We ran GFN1-xTB (tight binding) on WMo2TiSe8 (space group P3m1, No. 156) (remark: doubtful: it relaxed to a cell whose proportions differ from the given one's by over 8%) and found that its unit cell volume is 234.2 Å³ and its number of formula units Z is 1.
When potassium lutetium sulfide (KLuS2) (space group R-3m, No. 166) is calculated with r2SCAN, the cell volume (hexagonal axes, 12 atoms) is 296.3 Å³.
We ran HSE06 on Sr2Ca3Ir2 (space group C2/m, No. 12) and found that its conventional cell volume is 415.5 Å³ and its number of atoms in the cell is 14.
When Sc5Ag4Sn (space group P4/mmm, No. 123) is calculated with r2SCAN, the conventional cell volume (10 atoms) is 204.7 Å³.
When Ni7AuIn4 (space group P-6m2, No. 187) is calculated with PET-OMat-S (machine-learned potential), the volume of the conventional unit cell is 178.7 Å³, the number of atoms in the cell is 12 and the volume per atom is 14.90 Å³.
We ran r2SCAN on ZrAuAl (space group P6_3mc, No. 186) and found that its unit-cell volume is 112.6 Å³ and its number of formula units Z is 2.
When Si2O3F2 (space group Fdd2, No. 43) is calculated with r2SCAN, the cell volume V is 840.0 Å³, the number of atoms in the cell is 56 and the volume per atom is 15.00 Å³.
We ran RPBE on ordered InP0.5As0.5 (space group P-4m2, No. 115) and found that its cell volume V (4 atoms) is 114.9 Å³.
When YAuAg (space group Cmcm) is calculated with PBEsol, the conventional cell volume is 249.6 Å³ and the number of formula units Z is 4.
When RbK2Au3Bi2 (space group R-3m) is calculated with r2SCAN+rVV10, the cell volume (hexagonal axes) is 738.2 Å³ and the number of atoms in the cell is 24.
We ran PBE+D3(BJ) on TaMoSSe3 (space group P3m1, No. 156) and found that its volume of the unit cell is 119.4 Å³ and its number of formula units Z is 1.
When niobium diantimonide (NbSb2) (space group C2/m, No. 12) is calculated with r2SCAN, the cell volume is 274.6 Å³ and the number of formula units Z is 4.
When half-Heusler HfPdSn is calculated with PET-OMATPES (a learned potential that was trained on r2SCAN), at its own relaxed structure and not DFT's, the cell volume V (Z = 4) is 252.2 Å³.
When Ga4AlN2P3 (space group R3m) is calculated with PET-MAD-S 1.6 (machine-learned potential), the unit cell volume (hexagonal axes, 30 atoms) is 495.1 Å³.
When MgCdZnSe2S (space group C2, No. 5) is calculated with PBEsol, the volume of the unit cell is 583.1 Å³, the number of formula units Z is 4 and the volume per atom is 24.30 Å³.
We ran GFN1-xTB (tight binding) on AlB5P6 (space group Amm2, No. 38) and found that its unit cell volume (Z = 2) is 422.2 Å³.
When stannous selenide (SnSe) (space group R-3m, No. 166) is calculated with r2SCAN+rVV10, the unit cell volume (hexagonal axes) is 343.9 Å³, the number of atoms in the cell is 12 and the volume per atom is 28.66 Å³.
When Cu4SnTe4 (space group I-42m) is calculated with r2SCAN, the volume of the unit cell is 447.1 Å³ and the number of atoms in the cell is 18.
We ran rev-vdW-DF2 on Ga2ZrTe4 (space group R3m, No. 160) and found that its unit cell volume (hexagonal axes, 21 atoms) is 634.2 Å³.
When Cs4CoO4 (space group I-42m) is calculated with r2SCAN+U+rVV10, the conventional cell volume is 524.2 Å³, the number of atoms in the cell is 18 and the volume per atom is 29.12 Å³.
When NbVWO8 (space group Cm, No. 8) is calculated with PBEsol, the conventional cell volume (Z = 2) is 292.1 Å³.
We ran r2SCAN on Be2Ge (space group Fm-3m) and found that its cell volume (12 atoms) is 153.8 Å³.
We ran PBEsol on cadmium(II) selenide (CdSe) (space group Pmmn, No. 59) and found that its unit-cell volume (12 atoms) is 369.3 Å³.
We ran r2SCAN on HfTa2 (space group P63/mmc) and found that its unit cell volume is 236.4 Å³ and its number of atoms in the cell is 12.
When ZrTa7 (space group P4/mmm) is calculated with EAM (force field), the unit cell volume (Z = 1) is 148.2 Å³ and the volume per atom is 18.52 Å³.
When W2MoO9 (space group P-3m1, No. 164) is calculated with PBEsol, the unit cell volume (12 atoms) is 164.9 Å³ and the volume per atom is 13.74 Å³.
When Ge2N2O (space group Imm2, No. 44) is calculated with MACE-MPA-0+D3(BJ) (machine-learned potential), the unit cell volume is 136.9 Å³ and the number of formula units Z is 2.
We ran PBEsol on InGaAs2 (space group Pmm2, No. 25) and found that its unit cell volume is 101.6 Å³, its number of formula units Z is 1 and its volume per atom is 25.39 Å³.
We ran PET-OMAD-S+D3(BJ) (machine-learned potential) on ordered Zn0.25Cd0.75Te (space group P3m1, No. 156) and found that its unit cell volume (8 atoms) is 251.5 Å³.
We ran AM05 on nickel monoboride (NiB) (space group Cmcm, No. 63) and found that its cell volume V (8 atoms) is 62.42 Å³.
We ran r2SCAN on silver fluoborate (AgBF4) (space group I-4, No. 82) and found that its unit cell volume (12 atoms) is 143.9 Å³.
We ran PBEsol on Cd3Hg4S3Se4 (space group R3m, No. 160) and found that its conventional cell volume (hexagonal axes, 42 atoms) is 907.5 Å³.